Calculated properties

Ti3NbSi2 [Fmm2, #42] by PET-OMat-S (machine-learned potential) => unit-cell volume (Z = 4) 379.9 Å³
Sn4SSe7 [Pm, #6] by PBE+D3(BJ) => conventional cell volume 317.4 Å³, number of formula units Z 1
Li2AgBr3 [P-3m1] by DFT-r2SCAN => unit cell volume (Z = 1) 131.9 Å³
ScMoN2 [P6_3/mmc, #194] by DFT-r2SCAN => volume of the conventional unit cell (Z = 2) 83.52 Å³
Na2TiTaS4 [P2/m, #10] by DFT-r2SCAN => conventional cell volume (8 atoms) 145.6 Å³
Mg5ZnO6 [P-4m2, #115] by rigid-ion Morse (force field) => unit cell volume (12 atoms) 178.6 Å³, volume per atom 14.89 Å³
Mn5Co6Al [P-3m1, #164] by DFT-r2SCAN => unit cell volume 136.9 Å³, number of formula units Z 1
CsNaLiTaS4 [I-4] by rev-vdW-DF2 => cell volume 446.0 Å³, number of atoms in the cell 16
TaWMo4RhIr [Pmm2] by MACE-MPA-0 (machine-learned potential) => volume of the unit cell (8 atoms) 125.0 Å³
PtNiCu4Ga4 [P4mm] by SevenNet-0 (machine-learned potential) => cell volume V (Z = 1) 136.4 Å³, volume per atom 13.64 Å³
CrMoF6 [R-3, #148] by r²SCAN+U => conventional cell volume (hexagonal axes, Z = 3) 308.6 Å³
MgFeGaO4 [Imma, #74] by r²SCAN+U => cell volume V (Z = 4) 297.1 Å³
Re2Pt2N [P6_3/mmc, #194] by DFT-r2SCAN => volume of the conventional unit cell 129.6 Å³, number of atoms in the cell 10
MnHf3Te4 [P-3m1, #164] by r²SCAN+rVV10 => volume of the conventional unit cell (8 atoms) 222.1 Å³
NbC [P6_3/mmc, #194] by MACE-MPA-0 (machine-learned potential) => conventional cell volume 52.88 Å³, number of atoms in the cell 4
CoPtFe [I4mm, #107] by DFT-PBE => cell volume V 78.03 Å³, number of formula units Z 2
Mg5InZn [P4/mmm, #123] by r²SCAN+D3(BJ) => unit cell volume (7 atoms) 151.0 Å³
Mg4Sb2N [I4/mmm, #139] by DFT-r2SCAN => unit-cell volume (Z = 2) 270.1 Å³
Hf4AlC2 [Cmcm, #63] by DFT-PBEsol => unit cell volume (Z = 4) 437.9 Å³, volume per atom 15.64 Å³
RuCu2 [Fm-3m] by DFT-PBEsol => volume of the unit cell (12 atoms) 179.3 Å³, volume per atom 14.94 Å³
RbKCdCl4 [I4mm, #107] by r²SCAN+rVV10 => volume of the unit cell (14 atoms) 420.8 Å³, volume per atom 30.06 Å³
K5GaSn2 [P21/m] by DFT-r2SCAN => conventional cell volume (Z = 2) 678.6 Å³, volume per atom 42.41 Å³
CdZrF6 [Fm-3m] by DFT-r2SCAN => cell volume V (Z = 4) 606.1 Å³
YbPt [Pm-3m] by DFT-r2SCAN => unit-cell volume 40.72 Å³, number of atoms in the cell 2